r2SCAN predicts that rhombohedral YbFr3F6 in R-3m, #166 has an energy above hull of 0.0 meV/atom, a density of 6.12 g/cm³ and a formation energy with spin-orbit coupling of -3.392 eV/atom.
r2SCAN+U predicts that tetragonal FeCuEuRaO5 in P4mm, #99 has an energy above hull of 0.0 meV/atom, a density of 7.90 g/cm³ and a formation energy with spin-orbit coupling of -2.268 eV/atom.